Computed values

W2IrRu (P4/mmm) / DFT (LDA) / volume of the unit cell (4 atoms): 57.46 Å³
chalcopyrite AgInSe2 (I-42d) / PET-OMat-S (machine-learned potential) / unit cell volume (Z = 4): 463.6 Å³
SnIn2Te4 (C2/m) / r2SCAN+rVV10 / unit cell volume: 443.5 Å³ / number of formula units Z: 2
SrCaCdAsSb (Cmc21) / DFT-PBEsol / unit-cell volume (Z = 4): 568.2 Å³
Ba2AgP (R3m) / DFT (r2SCAN) / conventional cell volume (hexagonal axes, 12 atoms): 462.9 Å³
SrSnN2 (R-3m) / r2SCAN+rVV10 / unit cell volume (hexagonal axes): 171.7 Å³ / number of formula units Z: 3
Fe3Co2Ir4 (C2/m) / DFT (r2SCAN) / cell volume V: 232.4 Å³ / number of atoms in the cell: 18
Ta8V3CrIr4 (Pm-3m) / DFT-PBEsol / unit-cell volume (Z = 1): 246.1 Å³
C6H8N2O4 (P21/c) / r2SCAN+D3(BJ) / unit-cell volume: 386.4 Å³ / number of formula units Z: 2 / volume per atom: 9.661 Å³
Cd2AsBr (R3m) / optB88-vdW / cell volume (hexagonal axes): 369.4 Å³ / number of atoms in the cell: 12
Hf3NbO8 (P-4m2) / r2SCAN+rVV10 / unit cell volume: 129.8 Å³ / number of atoms in the cell: 12
SnSi5Ge6 (Cm) / vdW-DF-cx / conventional cell volume: 547.8 Å³ / number of atoms in the cell: 24